* Bi2AuS3Cl (Cm, No. 8): vdW-DF3-opt2 unit cell volume (14 atoms) 412.0 Å³
* Ti2PtPdSi4 (Pm, No. 6): GGA-PBE unit cell volume 125.7 Å³, number of atoms in the cell 8
* CrNi2Rh3 (Cmmm, No. 65): r²SCAN unit cell volume (24 atoms) 305.3 Å³
* CdRu2P (Cmcm): r²SCAN unit cell volume (16 atoms) 244.5 Å³, volume per atom 15.28 Å³
* HfZrC2O8 (I-4m2): GGA-PBEsol unit cell volume 221.8 Å³, number of formula units Z 2, volume per atom 9.240 Å³
* Ca2Os2Ge2C (C2/m, No. 12): GGA-PBEsol unit cell volume 248.8 Å³, number of formula units Z 2, volume per atom 17.77 Å³
* Ta2WOs (Fm-3m, No. 225): r²SCAN unit cell volume (Z = 4) 261.0 Å³, volume per atom 16.31 Å³
* In2NP (P3m1, No. 156): GGA-PBEsol unit cell volume (Z = 1) 80.53 Å³